monoclinic C15H9ClO (space group P21, monoclinic) | r2SCAN+rVV10 | enthalpy of formation: -0.03 eV per atom
triclinic C10H12CoN2O8P2 (space group P-1, triclinic) | r2SCAN+rVV10 | enthalpy of formation: -0.74 eV per atom
triclinic Li3Cr2TiO6 (space group P-1, triclinic) | r2SCAN+U | enthalpy of formation: -2.55 eV per atom
orthorhombic OsIr2 (space group Cmcm, orthorhombic) | r2SCAN+rVV10 | enthalpy of formation: 0.02 eV per atom
orthorhombic CoRu3 (space group Pmmn, orthorhombic) | r²SCAN | enthalpy of formation: 0.13 eV per atom
tetragonal La2Au3Al4Si (space group P-4m2, tetragonal) | r²SCAN | enthalpy of formation: -0.76 eV per atom
monoclinic Sr3Pd3Au (space group C2/m, monoclinic) | r²SCAN | enthalpy of formation: -0.63 eV per atom
2-MnP4 (space group P-1, triclinic) | HSEsol | enthalpy of formation: -0.26 eV per atom